First-principles data

Ag2O [Imma, orthorhombic] was studied in GAM (remark: doubtful: it relaxed to a cell whose proportions differ from the given one's by over 8%), where its cell volume V (12 atoms) equals 238.0 Å³ and its volume per atom equals 19.83 Å³.
Y2ScN3 [Immm] was studied in PBE0+SOC, where its cell volume V (12 atoms) equals 161.9 Å³.
NiZnInBi [P3m1, trigonal] was studied in PBEsol, where its cell volume V equals 79.41 Å³ and its number of formula units Z equals 1.
TaCoRu [P6_3/mmc, hexagonal] was studied in MACE-MPA-0 (machine-learned potential), where its cell volume V equals 84.41 Å³ and its number of formula units Z equals 2.
HfTi2C3 [P3m1] was studied in MACE-MPA-0 (machine-learned potential), where its cell volume V equals 83.86 Å³, its number of atoms in the cell equals 6 and its volume per atom equals 13.98 Å³.
Within r2SCAN, Nb2Rh5Pt5 [C2/m, monoclinic] is found to have a cell volume V (Z = 2) of 357.2 Å³.
YSc2InN4 [P4/mmm, tetragonal] was studied in PBEsol, where its cell volume V equals 99.04 Å³ and its number of atoms in the cell equals 8.
Within r2SCAN+rVV10, MgCO3 [Pnma] is found to have a cell volume V of 188.6 Å³ and a number of atoms in the cell of 20.
Within PBEsol, ScTaO4 [P2_1, monoclinic] is found to have a cell volume V (12 atoms) of 129.7 Å³.
Within PBEsol, MnPt3Cu [Cmcm, orthorhombic] (remark: not the ground state) is found to have a cell volume V (Z = 4) of 276.8 Å³.
AlSb [F-43m, cubic] was studied in r2SCAN+rVV10, where its cell volume V (8 atoms) equals 233.6 Å³.
Li4MgPt2Al [P-4m2] was studied in r2SCAN, where its cell volume V equals 115.1 Å³ and its number of atoms in the cell equals 8.